Computed values

crystal  symmetry  method  unit cell volume (Z = 4) [Å³]
orthorhombic Cs$_2$CuAs  #63  r2SCAN meta-GGA  559.5